According to r2SCAN+U, monoclinic tungsten(IV) oxide [P2₁/c] has a mass per unit volume of 10.46 g/cm³. Experiment gives it a density of 10.82 g/cm³ (MoO2 type, monoclinic, X-ray).